Computed values

We ran DFT (PBEsol) on NiPtZr₂Ge₂ (R3m) and found that its unit cell volume (hexagonal axes, 18 atoms) is 321.8 Å³ and its volume per atom is 17.88 Å³.